{"compound": "Ba4Bi3InO12", "space_group": "Im-3m", "method": "r2SCAN", "volume per atom [Å³ per atom]": 15.9}
{"compound": "chalcopyrite copper aluminum telluride", "method": "HSE06+D3", "volume per atom [Å³ per atom]": 26.3}